Task: estimate the r2SCAN result for Ti2MoPd (P4/mmm).
Answer: unit cell volume (Z = 1) 62.52 Å³

Q: What does PET-OMAD-S (machine-learned potential) give for Al₃GaAs₄ (Cm, No. 8)?
A: The unit cell volume is 365.9 Å³ and the number of formula units Z is 2.

Task: estimate the PBEsol result for Cr3Si-type PtNb₃.
Answer: unit cell volume (8 atoms) 135.1 Å³

Q: What does SevenNet-0 (machine-learned potential) give for CuCdF₄ (I4/mcm, No. 140)?
A: The unit cell volume is 310.0 Å³ and the number of atoms in the cell is 24.